First-principles data

Q: What does PET-OMat-S (machine-learned potential) give for hexagonal Pd₂Si (P6₃/mmc, No. 194)?
A: The volume of the conventional unit cell (6 atoms) is 86.52 Å³.

Task: estimate the MACE-MPA-0 (machine-learned potential) result for hexagonal ordered Zn₀.₇₅Cd₀.₂₅Te (P6₃mc, No. 186).
Answer: volume of the unit cell (16 atoms) 504.0 Å³

Q: What does PET-OMat-S (machine-learned potential) give for wurtzite ZnO (P63mc)?
A: The unit-cell volume is 49.64 Å³, the number of atoms in the cell is 4 and the volume per atom is 12.41 Å³.

Task: estimate the DFT (r2SCAN) result for orthorhombic Rb₂PtTeO₅ (Cmcm, No. 63).
Answer: unit cell volume 567.0 Å³, number of atoms in the cell 36 and volume per atom 15.75 Å³

Q: What does DFT (r2SCAN) give for tetragonal Ni₅GaAs (P4/mmm, No. 123)?
A: The unit cell volume is 83.30 Å³ and the number of formula units Z is 1.

Q: What does DFT-PBEsol give for Si5C3 (I-42m)?
A: The unit cell volume (16 atoms) is 198.8 Å³ and the volume per atom is 12.42 Å³.

Task: estimate the DFT (LDA) result for orthorhombic Ti₂MoAl₃ (Cmmm, No. 65).
Answer: unit cell volume (12 atoms) 179.5 Å³

Task: estimate the MACE-MPA-0 (machine-learned potential) result for trigonal ordered Mg₀.₂₅Zn₀.₇₅O (P3m1, No. 156).
Answer: conventional cell volume 98.79 Å³ and number of atoms in the cell 8

Q: What does DFT-PBE give for CsRh2As2 (I4/mmm)?
A: The unit-cell volume is 245.1 Å³ and the number of atoms in the cell is 10.

Task: estimate the rVV10 result for rock salt EuS (Fm3̄m, No. 225).
Answer: volume of the unit cell (8 atoms) 200.0 Å³

Task: estimate the MEAM (force field) result for tetragonal Al₂Pd₃ (I4/mmm, No. 139) (remark: doubtful: it relaxed to a cell whose proportions differ from the given one's by over 8%).
Answer: cell volume (10 atoms) 134.2 Å³

Task: estimate the PET-OMAD-S+D3(BJ) (machine-learned potential) result for rhombohedral Rb₄CdAs₂ (R3̄m, No. 166).
Answer: unit-cell volume (hexagonal axes, 21 atoms) 817.7 Å³

Task: estimate the rev-vdW-DF2 result for hexagonal SbBN₂ (P6̄m2, No. 187).
Answer: cell volume (4 atoms) 49.32 Å³

Q: What does DFT-PBEsol give for B2 NbRu (Pm-3m)?
A: The cell volume (2 atoms) is 31.14 Å³.

Task: estimate the DFT (r2SCAN) result for tetragonal NdVO₄ (I4₁/amd, No. 141).
Answer: unit cell volume (24 atoms) 349.0 Å³ and volume per atom 14.54 Å³

Q: What does DFT (r2SCAN) give for cubic SrPd₃O₄ (Pm3̄n, No. 223)?
A: The unit cell volume is 199.7 Å³ and the number of atoms in the cell is 16.

Q: What does DFT-PBEsol give for monoclinic GeHfO₄ (P2₁/m, No. 11)?
A: The cell volume V (12 atoms) is 212.2 Å³ and the volume per atom is 17.69 Å³.

Task: estimate the MACE-MPA-0 (machine-learned potential) result for tetragonal CuAlSnSe₄ (I4̄, No. 82).
Answer: conventional cell volume 359.2 Å³, number of formula units Z 2 and volume per atom 25.66 Å³

Q: What does DFT (r2SCAN) give for NaSrSiTe3 (C2/m)?
A: The unit cell volume (Z = 4) is 844.6 Å³.

Task: estimate the DFT-PBEsol result for monoclinic PbS (P2₁/m, No. 11).
Answer: unit-cell volume (Z = 4) 228.9 Å³

Q: What does optB86b-vdW give for rhombohedral Ba₂N (R3̄m, No. 166)?
A: The conventional cell volume (hexagonal axes) is 303.3 Å³, the number of formula units Z is 3 and the volume per atom is 33.70 Å³.

Task: estimate the PET-MAD-S 1.6 (machine-learned potential) result for rhombohedral PdPtF₆ (R3̄, No. 148).
Answer: volume of the unit cell (hexagonal axes, 24 atoms) 325.8 Å³

Task: estimate the DFT (r2SCAN) result for NiCoSeS3 (P21).
Answer: conventional cell volume 185.4 Å³ and number of atoms in the cell 12

Q: What does DFT (LDA) give for L12 TaIr₃?
A: The cell volume V (Z = 1) is 57.36 Å³.

Q: What does PET-OMat-S (machine-learned potential) give for tetragonal Nb₂Ni₃RhAl₆ (I4mm, No. 107)?
A: The volume of the conventional unit cell is 333.6 Å³, the number of formula units Z is 2 and the volume per atom is 13.90 Å³.

Task: estimate the DFT-PBEsol result for Al3NPAs (P3m1).
Answer: cell volume V 105.4 Å³ and number of atoms in the cell 6

Q: What does optB88-vdW give for orthorhombic Ir₂RhAl₃ (Cmmm, No. 65)?
A: The unit-cell volume is 163.9 Å³ and the number of atoms in the cell is 12.

Q: What does DFT (LDA) give for hcp Sc?
A: The unit cell volume (2 atoms) is 45.03 Å³.

Q: What does DFT (r2SCAN) give for Ru3Co3Rh2 (Pmm2)?
A: The unit cell volume is 101.7 Å³ and the number of formula units Z is 1.

Task: estimate the DFT-PBEsol result for CdZn2O3 (P3m1).
Answer: volume of the conventional unit cell (12 atoms) 157.0 Å³

Task: estimate the MACE-MPA-0 (machine-learned potential) result for monoclinic ZnSnO₃ (C2/m, No. 12).
Answer: unit cell volume (20 atoms) 255.1 Å³

Q: What does DFT-PBE give for bcc Mo?
A: The unit cell volume (2 atoms) is 31.72 Å³.